When a defect pair of phosphorus on a lattice site and sulfur on a lattice site in diamond (carbon) is calculated with r2SCAN, the binding energy Eb (positive if bound) for (P_C-S_C)•• from P_C• + S_C• is -1.85 eV, the binding energy Eb (positive if bound) for (P_C-S_C)• from P_C• + S_C× is -0.33 eV and the binding energy Eb (positive if bound) for (P_C-S_C)′ from P_C× + S_C′ is 1.58 eV. When a defect pair of oxygen replacing nitrogen and scandium replacing gallium in wurtzite gallium mononitride (P6₃mc, No. 186) is calculated with HSE06, the binding energy Eb (positive if bound) for (O_N-Sc_Ga)• from O_N• + Sc_Ga× is 0.35 eV. We ran HSE06 on a defect pair of hafnium replacing germanium and the germanium vacancy in quartz-type germanium(IV) oxide (remark: the host may rearrange around Hf_Ge–v_Ge(+2); a lower state of Hf_Ge–v_Ge(+2) may be missing; v_Ge can rearrange into a lower defect) and found that its binding energy Eb (positive if bound) for (Hf_Ge-V_Ge)•• from Hf_Ge• + V_Ge× + h⁺ is 2.46 eV. We ran HSE06 on a defect pair of tungsten replacing hafnium and the oxygen vacancy in monoclinic hafnium(IV) oxide and found that its binding energy Eb (positive if bound) for (W_Hf-V_O)′′ from W_Hf′ + V_O′ is 1.56 eV.